Calculated properties

Task: estimate the r2SCAN result for RuCoIrSi6 (Imm2, no. 44).
Answer: volume of the unit cell (18 atoms) 251.5 Å³

Task: estimate the MACE-MPA-0+D3(BJ) (machine-learned potential) result for orthorhombic bismuth metasilicate (Cmc21, no. 36).
Answer: unit cell volume 449.7 Å³, number of formula units Z 4 and volume per atom 14.05 Å³

Q: What does r2SCAN+rVV10 give for Cs2TlCeSe4 (P2/m, no. 10)?
A: The unit cell volume (8 atoms) is 268.2 Å³.

Task: estimate the PBE result for L21 Ni2VGa.
Answer: unit cell volume (Z = 4) 195.5 Å³

Q: What does HSE06 give for UPt2P2 (P4/nmm, no. 129)?
A: The volume of the unit cell (Z = 2) is 170.8 Å³ and the volume per atom is 17.08 Å³.

Q: What does r2SCAN give for SrCaPt6Al4 (P6/mmm)?
A: The volume of the unit cell is 215.2 Å³ and the number of formula units Z is 1.

Q: What does BEEF-vdW give for RbAuF6 (R-3, no. 148)?
A: The unit cell volume (hexagonal axes) is 423.0 Å³ and the number of atoms in the cell is 24.

Task: estimate the PBE result for NbAs (niobium arsenide) (I41md, no. 109).
Answer: volume of the conventional unit cell (8 atoms) 143.6 Å³ and volume per atom 17.95 Å³

Q: What does PBEsol0 give for Al2InSb3 (Cmc21, no. 36)?
A: The unit cell volume is 724.1 Å³ and the number of formula units Z is 4.

Q: What does r2SCAN give for Zr2Mn4P3 (P-62m, no. 189)?
A: The unit cell volume (Z = 4) is 501.1 Å³.

Task: estimate the PBE result for ScBC3 (Pbam, no. 55).
Answer: unit cell volume 177.6 Å³ and number of atoms in the cell 20

Task: estimate the PBE result for TaWO4 (Cmmm, no. 65).
Answer: volume of the unit cell (12 atoms) 140.1 Å³

Task: estimate the r2SCAN+U+rVV10 result for CsTiSnBr6 (C2, no. 5).
Answer: cell volume V 679.3 Å³, number of formula units Z 2 and volume per atom 37.74 Å³

Task: estimate the r2SCAN result for LaHf27Zr26N54 (P-1, no. 2).
Answer: volume of the unit cell 1288 Å³, number of atoms in the cell 108 and volume per atom 11.93 Å³

Task: estimate the PBEsol result for ZnCdO2 (P4/mmm).
Answer: cell volume 46.20 Å³ and number of atoms in the cell 4

Task: estimate the TPSS result for CuSn2 (I4/mmm).
Answer: conventional cell volume 127.2 Å³, number of formula units Z 2 and volume per atom 21.21 Å³

Task: estimate the PBEsol result for CoPtNi6Si8 (Pm).
Answer: unit cell volume 194.5 Å³ and number of atoms in the cell 16

Task: estimate the r2SCAN result for Ba4Sr2Lu3Bi3O18 (Cm, no. 8).
Answer: cell volume (60 atoms) 912.0 Å³

Q: What does SOGGA11 give for CrAsSiO (Pmma, no. 51)?
A: The unit cell volume is 113.5 Å³, the number of formula units Z is 2 and the volume per atom is 14.19 Å³.

Task: estimate the PBE result for SnSi3 (I-42d, no. 122).
Answer: cell volume 298.3 Å³ and number of formula units Z 4

Q: What does HSE06 give for orthorhombic perovskite magnesium metatitanate (Pnma, no. 62)?
A: The volume of the unit cell is 195.3 Å³ and the number of atoms in the cell is 20.

Task: estimate the r2SCAN result for TlBa2SbO6 (C2/m).
Answer: unit cell volume (Z = 2) 298.8 Å³

Task: estimate the r2SCAN+rVV10 result for In2F3 (C2/m, no. 12).
Answer: unit cell volume (Z = 4) 349.6 Å³

Q: What does r2SCAN+rVV10 give for EuBiO4 (P2/c, no. 13)?
A: The volume of the unit cell is 161.8 Å³, the number of formula units Z is 2 and the volume per atom is 13.48 Å³.

Q: What does LDA give for CaCuIn2 (Cmcm)?
A: The unit cell volume (Z = 4) is 330.9 Å³.

Q: What does PBE give for NiRu (P4/mmm, no. 123)?
A: The volume of the conventional unit cell is 24.78 Å³ and the number of formula units Z is 1.

Q: What does r2SCAN+rVV10 give for NaSrCu2ScTiS6 (P21, no. 4)?
A: The volume of the unit cell is 451.2 Å³ and the number of formula units Z is 2.

Q: What does r2SCAN give for TlAg2O3 (C2/m)?
A: The unit cell volume is 378.0 Å³ and the number of atoms in the cell is 24.

Q: What does PBEsol give for W7Ta (P-4m2, no. 115)?
A: The cell volume V (Z = 1) is 129.2 Å³.

Task: estimate the r2SCAN+rVV10 result for Ta3Pd (Pm-3n, no. 223).
Answer: cell volume V (8 atoms) 136.5 Å³

Q: What does PET-OMAD-S (machine-learned potential) give for InGaSe2 (I222)?
A: The volume of the unit cell is 390.4 Å³ and the number of formula units Z is 4.

Task: estimate the vdW-DF result for SrLaPdIn (F-43m, no. 216).
Answer: unit cell volume (Z = 4) 481.4 Å³